1. RbCr3S5 (C2/m): DFT-r2SCAN mass density 3.78 g/cm^3, energy relative to competing phases -14 meV/atom, E_coh 4.07 eV atom⁻¹
2. monoclinic RuSbS (P21/c, #14): r²SCAN+rVV10 mass density 7.70 g/cm^3, energy relative to competing phases -36 meV/atom, E_coh 4.74 eV atom⁻¹; vs measured: density 7.76 g/cm³ (arsenopyrite type, 298 K, X-ray density)
3. triclinic LaAl4Si3 (P-1, #2): DFT-r2SCAN mass density 3.28 g/cm^3, E_coh 4.24 eV atom⁻¹, Fermi-level density of states 0.226 per eV per atom
4. tetragonal Ba7InBi2O2 (I4/mmm, #139): r²SCAN+rVV10 mass density 5.98 g/cm^3
5. orthorhombic CaYPt2 (Cmcm, #63): revTPSS mass density 9.64 g/cm^3, Fermi-level density of states 0.50 per eV per atom
6. a-Si–Al–Mg–Zr–O–N (20.5 at.% Si, 7.4 at.% Al, 7 at.% Mg, 3.9 at.% Zr, 50.2 at.% O and 11 at.% N): r²SCAN+rVV10 (remark: a learned potential made the glass) ρ 3.008 g/cm^3, elastic modulus (E) 109 GPa, average cation coordination number 4.36, average nearest-neighbor bond length 1.824 angstrom, formation energy per atom (E_form) -2.70 eV atom⁻¹
7. amorphous In77Sn18Zr5 oxide: r²SCAN+rVV10 (remark: a learned potential made the glass) ρ 6.75 g/cm^3
8. cubic La7AgMn8O24 (Pm-3m, #221): r²SCAN+U mass density 6.77 g/cm^3
9. rhombohedral Fe3Co4Al (R-3m, #166): DFT-r2SCAN mass density 7.81 g/cm^3, energy relative to competing phases -5 meV/atom, E_coh 4.87 eV atom⁻¹, Fermi-level density of states 0.15 per eV per atom
10. tetragonal WN2 (tungsten dinitride) (P42/mnm, #136): DFT-r2SCAN mass density 10.35 g/cm^3, E_coh 6.06 eV atom⁻¹, Fermi-level density of states 0.079 per eV per atom; vs measured: WN2 (phase not stated): density 7.7 g/cm³ (298 K)
11. orthorhombic IrSiP (Pmn21, #31): DFT-r2SCAN mass density 9.17 g/cm^3, energy relative to competing phases 81 meV/atom, E_coh 5.69 eV atom⁻¹
12. rhombohedral BaAl2Sb2O7 (R32, #155): DFT-r2SCAN mass density 4.39 g/cm^3, energy relative to competing phases 2 meV/atom, E_coh 5.40 eV atom⁻¹